First-principles data

## AgCd2AlTe4 [I-42m], Si on Al's site
r2SCAN+rVV10 with HSE06 band edges results
ZPL for capture of a valence-band hole (initial charge state 0): 1.50 eV
lattice reorganization energy λ (h⁺ capture, initial q = 0): 0.29 eV
average vibrational quantum for hole capture by a center of charge 0: 16 meV
Huang–Rhys factor (lower bound) for hole capture in the 0 charge state: 18.2
classical barrier ΔEb for non-radiative hole capture in the 0 charge state: 1.26 eV
emission peak energy for radiative hole capture in charge state 0: 1.21 eV

## rhombohedral ordered GeTe₀.₅Se₀.₅ [#160], Hᵢ center
DD-RSH-CAM results
acceptor ionization energy (0/-): 0.01 eV
charge-state transition level (0/-) under the CBM: 0.35 eV